{"compound": "Na2HgGeBr6", "space_group": "R3", "method": "r2SCAN+rVV10", "effective mass of electrons in the (001) plane [mₑ]": 0.94}
{"compound": "NaTl2ScCl6", "space_group": "P2_1/c", "method": "r2SCAN+rVV10", "electron effective mass me* at 8° from c [mₑ]": 3.4, "electron effective mass along b [mₑ]": 4.2, "conduction-band effective mass 8° off the bc-plane normal [mₑ]": 7.1}
{"compound": "ordered Hg0.25Cd0.75Te", "space_group": "P-4m2", "method": "r2SCAN+rVV10", "effective mass of electrons in the (001) plane [mₑ]": 0.071, "me* along c [mₑ]": 0.073}
{"compound": "InIBr4", "space_group": "C2/c", "method": "r2SCAN+rVV10", "effective electron mass at 8° to the a direction [mₑ]": 1.2, "electron effective mass along b [mₑ]": 4.6, "electron effective mass at 8° from c* [mₑ]": 4.6}
{"compound": "Rb4CuAuAs2", "space_group": "C2/m", "method": "r2SCAN+rVV10", "electron effective mass me* at 12° from c [mₑ]": 0.26, "electron effective mass along b [mₑ]": 0.60, "conduction-band effective mass 12° off the bc-plane normal [mₑ]": 0.78}
{"compound": "C10H20CuN2O6", "space_group": "P21/c", "method": "r2SCAN+rVV10", "electron effective mass along b [mₑ]": 16}
{"compound": "CaZnMnF6", "space_group": "P-31c", "method": "r2SCAN+U", "effective mass of electrons in the (001) plane [mₑ]": 0.53, "me* along c [mₑ]": 0.57}
{"compound": "Lu2O2Se", "space_group": "P-3m1", "method": "r2SCAN meta-GGA", "effective mass of electrons in the (001) plane [mₑ]": 0.46, "me* along c [mₑ]": 0.47}
{"compound": "InGaGeF6", "space_group": "P3m1", "method": "r2SCAN+rVV10", "effective mass of electrons in the (001) plane [mₑ]": 1.1, "me* along c [mₑ]": 0.92}
{"compound": "V2O5", "space_group": "Fdd2", "method": "r2SCAN meta-GGA", "electron effective mass along b [mₑ]": 1.8, "electron effective mass along the a axis [mₑ]": 1.9, "me* along c [mₑ]": 14}
{"compound": "B2AsP", "space_group": "P-4m2", "method": "r2SCAN meta-GGA", "effective mass of electrons in the (001) plane [mₑ]": 0.35, "me* along c [mₑ]": 0.40}
{"compound": "CsKMn2Cl6", "space_group": "C2/c", "method": "r2SCAN+U+rVV10", "electron effective mass me* at 13° from c [mₑ]": 0.57, "conduction-band effective mass 13° off the bc-plane normal [mₑ]": 0.62, "electron effective mass along b [mₑ]": 0.67}
{"compound": "NbTeO5", "space_group": "P1", "method": "r2SCAN meta-GGA", "electron effective mass at 11° from the b axis [mₑ]": 1.0, "electron effective mass at 16° from c* [mₑ]": 1.3, "effective electron mass at 15° to the a direction [mₑ]": 1.5}
{"compound": "MgB2H6", "space_group": "P1", "method": "r2SCAN meta-GGA", "electron mass 12° off the [11−1] direction [mₑ]": 1.5, "electron mass 6° off the [1−10] direction [mₑ]": 2.4, "electron mass 22° off the [101] direction [mₑ]": 3.3}
{"compound": "wurtzite-derived Zn3MoN4", "method": "r2SCAN meta-GGA", "me* along c [mₑ]": 1.4, "electron effective mass along the a axis [mₑ]": 2.4, "electron effective mass along b [mₑ]": 2.7}
{"compound": "BaAg2NiF6", "space_group": "P2_1/c", "method": "r2SCAN+U", "electron effective mass along b [mₑ]": 0.49, "electron mass 11° off the [10−1] direction [mₑ]": 0.51, "electron mass 24° off the [101] direction [mₑ]": 0.54}
{"compound": "Hg3(AsO4)2", "space_group": "P2_1/c", "method": "r2SCAN meta-GGA", "electron effective mass at 5° from c* [mₑ]": 0.33, "electron effective mass along b [mₑ]": 0.36, "effective electron mass at 5° to the a direction [mₑ]": 0.51}
{"compound": "Li2PoBr6", "space_group": "P-31m", "method": "r2SCAN+rVV10", "effective mass of electrons in the (001) plane [mₑ]": 1.1, "me* along c [mₑ]": 1.2}
{"compound": "LaWN3", "space_group": "Ama2", "method": "r2SCAN meta-GGA", "electron effective mass along the a axis [mₑ]": 0.27, "me* along c [mₑ]": 0.71, "electron effective mass along b [mₑ]": 0.83}
{"compound": "BaAgScSe2S", "space_group": "Cmcm", "method": "r2SCAN meta-GGA", "electron effective mass along the a axis [mₑ]": 0.44, "electron effective mass along b [mₑ]": 1.4, "me* along c [mₑ]": 1.6}
{"compound": "C5H4O3N2", "space_group": "Cmc2_1", "method": "r2SCAN+rVV10", "electron effective mass along b [mₑ]": 2.4, "electron effective mass along the a axis [mₑ]": 5.0, "me* along c [mₑ]": 5.1}
{"compound": "K3Y2BiS6", "space_group": "C2/m", "method": "r2SCAN+rVV10", "electron effective mass at 15° from c* [mₑ]": 0.67, "electron effective mass along b [mₑ]": 0.80, "effective electron mass at 15° to the a direction [mₑ]": 0.88}
{"compound": "Ca2ScMoO6", "space_group": "C2/m", "method": "r2SCAN+U", "conduction-band effective mass 2° off the bc-plane normal [mₑ]": 0.78, "electron effective mass along b [mₑ]": 1.4, "electron effective mass me* at 2° from c [mₑ]": 1.4}
{"compound": "C28H26Cl6N4Pt", "space_group": "P-1", "method": "r2SCAN+rVV10", "electron effective mass at 23° from the b axis [mₑ]": 17, "electron effective mass me* at 9° from c [mₑ]": 32}
{"compound": "Ag2AlTi2S6", "space_group": "C2/m", "method": "r2SCAN meta-GGA", "effective electron mass at 7° to the a direction [mₑ]": 0.58, "electron effective mass at 7° from c* [mₑ]": 1.9, "electron effective mass along b [mₑ]": 4.2}
{"compound": "Mn2Si4O11", "space_group": "P-1", "method": "r2SCAN+U", "electron effective mass me* at 8° from c [mₑ]": 5.6, "electron effective mass at 14° from the normal to the ac plane [mₑ]": 18, "effective electron mass at 18° to the a direction [mₑ]": 28}
{"compound": "ordered Rb0.5K1.5MnF6", "space_group": "P-4m2", "method": "r2SCAN+U", "effective mass of electrons in the (001) plane [mₑ]": 4.0}
{"compound": "Sn3F8", "space_group": "P2_1/c", "method": "r2SCAN+rVV10", "electron effective mass me* at 6° from c [mₑ]": 0.55, "electron effective mass along b [mₑ]": 0.98, "conduction-band effective mass 6° off the bc-plane normal [mₑ]": 1.0}
{"compound": "C14H12O10Pb2S2", "space_group": "P21/c", "method": "r2SCAN+rVV10", "electron effective mass at 2° from c* [mₑ]": 2.7, "effective electron mass at 2° to the a direction [mₑ]": 14, "electron effective mass along b [mₑ]": 20}
{"compound": "Sr2InAlS5", "space_group": "Cmc2_1", "method": "r2SCAN meta-GGA", "electron effective mass along the a axis [mₑ]": 0.28, "electron effective mass along b [mₑ]": 0.50, "me* along c [mₑ]": 0.68}
{"compound": "KInNbCl6", "space_group": "P-31c", "method": "r2SCAN+rVV10", "effective mass of electrons in the (001) plane [mₑ]": 4.9, "me* along c [mₑ]": 9.7}
{"compound": "TeAt3", "space_group": "C2/m", "method": "r2SCAN+rVV10", "electron effective mass along b [mₑ]": 0.33, "electron effective mass me* at 13° from c [mₑ]": 0.61, "conduction-band effective mass 13° off the bc-plane normal [mₑ]": 1.4}